Simulation summary

According to r2SCAN+rVV10, Pt2BiTe [P-3m1] has a width of hyperbolic range of 0.00 eV and a mean interband ε2 from 800 to 2500 nm of 35.
At the DFT (r2SCAN) level, La2Cu2Al [C2/c] shows a density of 6.36 g/cm³, an energy above competing phases of 17 meV/atom, a cohesive energy of 4.13 eV/atom and a states at Fermi level of 0.67 per eV per atom.
At the DFT (r2SCAN) level, MgAgAu [Cmcm] shows a shear modulus of 31.7 GPa, a Young's modulus of 85.9 GPa, a Poisson ratio of 0.35, a density of 10.5 g/cm³, a hydrostatic bulk modulus of 97.7 GPa and a universal anisotropy index of 2.6.
At the r2SCAN+U level, AcZnPuO6 [P312] shows a nearest neighbours (Pu–O) of 2.00 Å, a nearest neighbours (Zn–O) of 2.11 Å and a nearest neighbours (Ac–O) of 2.52 Å.
According to DFT (r2SCAN), ordered In0.125Ga0.875N [Cm] has a specific heat at 300 K of 0.402 J/(g K).
At the r2SCAN+U shifted to the HSE06 gap level, MnFeF4 [P21/c] shows a refractive index at long wavelengths of 1.53, an electronic permittivity of 2.34, a refractive index at 589 nm of 1.54, a birefringence at long wavelengths of 0.011, a birefringence at 589 nm of 0.011 and a Abbe number of 57.
At the DFT (r2SCAN) level, ScCo5 [F-43m] shows an electrons per atom (filled shells, Sc 3d) of 2.1, a band centre from the Fermi level (filled shells, Sc 3d) of -2.47 eV, an electrons per atom (filled shells, Co 3d) of 7.8 and a band centre from the Fermi level (filled shells, Co 3d) of -2.84 eV.
At the DFT (r2SCAN) level, Ca2MgCu3Ga4 [P-4m2] shows a quadrupole coupling size (Mg) of 2.95 MHz and a highest NQR line (Mg) of 0.886 MHz.
At the r2SCAN with HSE06 band edges level, fluorine on the selenium site in CuAl3As2Se2 [P-4m2] shows a transition level above valence band (+1/-1) of 1.36 eV and a transition level below conduction band (+1/-1) of 0.67 eV.
According to r2SCAN+rVV10 with HSE06 band edges, RbTbSe2(0001) with a tungsten diselenide (0001) overlayer (remark: 4f levels left out) has a valence offset (film less substrate) of -0.86 eV and a conduction offset (film less substrate) of -1.98 eV.
According to DFT (r2SCAN), SmPdCd [P-62m] has a formation energy of -0.73 eV/atom.
At the DFT (r2SCAN) level, Cs4KMg3F12 [Im-3m] shows a nearest neighbours (Mg–F) of 1.88 Å, a nearest neighbours (K–F) of 2.49 Å and a nearest neighbours (Cs–F) of 3.09 Å.
At the DFT (r2SCAN) level, Ta2NbAl [P4/mmm] shows a states at the Fermi level per eV per atom of its element (Ta 5d) of 0.64, a states at the Fermi level per eV per atom of its element (Nb 4d) of 0.36 and a states at the Fermi level per eV per atom of its element (Al 3p) of 0.074.
At the G₀W₀@r2SCAN level, AlGeTe [R-3m] (start: r²SCAN) shows a least direct gap by G0W0 from r2SCAN of 1.25 eV and an excess of the least direct gap over the band gap by G0W0 from r2SCAN of 0.00 eV.
At the SevenNet-0 (machine-learned potential) level, Ba2CdSbO6 [Fm-3m] shows a bulk modulus of 102 GPa.
According to r2SCAN+rVV10, Ag3SbBr8 [R-3m] has a computed band gap with spin-orbit coupling of 0.00 eV.
According to r2SCAN+rVV10, Au2SnTe3 [C2/m] has a states at the Fermi level of 0.44 per eV per atom.
At the DFT (r2SCAN) level, K2Mg[B6O7(OH)6]2·4H2O [P-1] shows a density of 2.05 g/cm³, an energy above competing phases of -1 meV/atom and a cohesive energy of 5.14 eV/atom.
At the r2SCAN+rVV10 with HSE06 band edges level, a vacancy on the indium sublattice in AgMg2InSe4 [Cm] (defect formation energy minimized over growth conditions) shows a formation energy with Fermi level at valence band top (charge +1) of 1.72 eV, a formation energy with Fermi level at valence band top (charge -2) of 3.25 eV and a formation energy with Fermi level at valence band top (charge -3) of 4.85 eV.
At the HSE06+SOC level, hole-type charge carriers in Ag4ZrSe4 [I-42m] shows a highest power factor over relaxation time (300 K) of 10 ×10¹⁰ W/(m K² s), a highest power factor over relaxation time (600 K) of 27 ×10¹⁰ W/(m K² s) and a highest power factor over relaxation time (900 K) of 38 ×10¹⁰ W/(m K² s).
According to DFT (r2SCAN), SrCaPd2In4 [Amm2] has an absorption of a small sphere in water (400 to 700 nm) of 18 μm²/μm³ and an absorption of a small sphere in water (700 to 1350 nm) of 6.1 μm²/μm³.
According to r2SCAN with HSE06 band edges, V on W's site in Sr3W2O9 [C2/c] (remark: further charges may be stable) has a transition level above valence band (+3/+2) of 0.66 eV, a transition level below conduction band (+3/+2) of 3.64 eV, a transition level above valence band (+2/+1) of 0.96 eV, a transition level below conduction band (+2/+1) of 3.34 eV, a transition level above valence band (+1/-1) of 1.19 eV and a transition level below conduction band (+1/-1) of 3.10 eV.
According to r2SCAN with HSE06 band edges, thulium on the strontium site in Sr2Hf3O8 [C2/m] (remark: further charges may be stable; 4f levels left out) has a transition level above valence band (+1/0) of 5.20 eV and a transition level below conduction band (+1/0) of 0.75 eV.
At the r2SCAN+U level, MgCo3MnO8 [C2] (at 300 K) shows a lattice thermal conductivity within one 100 nm grain (a) of 20 W/(m K), a lattice thermal conductivity within one 100 nm grain (b) of 21 W/(m K) and a lattice thermal conductivity within one 100 nm grain (c) of 12 W/(m K).